At the r²SCAN level, Mo3NbW in I4mm shows a conventional cell volume (10 atoms) of 161.3 Å³. At the GGA-PBEsol level, Cu4Ge2S3Se3 in Pm shows a conventional cell volume (12 atoms) of 247.6 Å³ and a volume per atom of 20.63 Å³.